DFT results

DFT (r2SCAN) gives tetragonal Sr<sub>2</sub>FeReO<sub>6</sub> a density of 6.98 g cm⁻³, an energy relative to competing phases of -32 meV per atom, a cohesive energy E<sub>c</sub> of 5.71 eV/atom and a DOS at the Fermi level of 0.26 per eV per atom. a dielectric-dependent hybrid + spin-orbit coupling gives a β-AlIn<sub>0.5</sub>Ga<sub>0.5</sub>O<sub>3</sub>/β-Al<sub>0.5</sub>In<sub>0.5</sub>GaO<sub>3</sub> heterostructure on β-AlIn<sub>0.5</sub>Ga<sub>0.5</sub>O<sub>3</sub>(010) an electron barrier from β-AlIn<sub>0.5</sub>Ga<sub>0.5</sub>O<sub>3</sub> into β-Al<sub>0.5</sub>In<sub>0.5</sub>GaO<sub>3</sub> of -0.164 eV, a calculated energy gap of β-AlIn<sub>0.5</sub>Ga<sub>0.5</sub>O<sub>3</sub> of 5.136 eV and a calculated energy gap of β-Al<sub>0.5</sub>In<sub>0.5</sub>GaO<sub>3</sub> of 4.693 eV. r²SCAN+rVV10 predicts that La6AuTe2 [P-62m] has a net spin moment of 0.2 μ_B/atom. DFT (r2SCAN) predicts that monoclinic LaPtO<sub>3</sub> (lanthanum platinum oxide) [C2/m] has a 2p orbital population per O atom (occupied states) of 4.8 and a normalized first moment of the occupied O 2p projected density of states about the VBM of -3.93 eV.